Calculations on Sn4SbAsSe2 (P2/m) with r2SCAN+rVV10 yield a plasma energy of 5.69 eV, an rms Fermi velocity ⟨v_F²⟩^(1/2) of 7.43 ×10⁵ m/s, a resistivity–mean free path product (ρλ) of 12.3 ×10⁻¹⁶ Ω m², an ω_p,min of 5.53 eV, a largest principal plasma frequency of 5.78 eV and an electrical resistivity times electron mean free path (ρ·λ) for transport along the best axis of 12.0 ×10⁻¹⁶ Ω m². With r²SCAN, we obtain for ZnCuCa (Pnma) an EFG V_zz (Ca) of 0.64 ×10²¹ V/m², an asymmetry parameter of the electric field gradient at Ca of 0.08, a magnitude of e²qQ/h at the Ca site of 0.631 MHz, a maximum calcium nuclear quadrupole resonance (NQR) frequency of 0.135 MHz, an EFG V_zz (Cu) of 1.79 ×10²¹ V/m² and an asymmetry parameter of the electric field gradient at Cu of 0.16.